| Compound | Symmetry | Functional | Result |
|---|---|---|---|
| MnI2 | P-3m1 | r2SCAN+U+rVV10 | cell volume (Z = 1) 101.8 Å³ |
| ZnIn2SiN4 | I-42m | PBEsol+D3(BJ) | cell volume 198.9 Å³; number of atoms in the cell 16; volume per atom 12.43 Å³ |
| LaTiPt2Ga | I-4m2 | HSE06 hybrid DFT | cell volume (Z = 2) 199.1 Å³; volume per atom 19.91 Å³ |
| CuCdAlTe3 | Cm | PET-OMat-S (machine-learned potential) | cell volume (12 atoms) 366.3 Å³ |
| YSF | P63mc | r2SCAN meta-GGA | cell volume (Z = 4) 234.1 Å³ |
| TcFeAl2 | Fm-3m | r2SCAN meta-GGA | cell volume (Z = 4) 213.1 Å³ |
| Ni6BSi2 | P-62m | DFT (PBE) | cell volume (Z = 1) 93.02 Å³; volume per atom 10.34 Å³ |
| Co2TeO6 | P42/mnm | r2SCAN+U+rVV10 | cell volume 171.2 Å³; number of atoms in the cell 18 |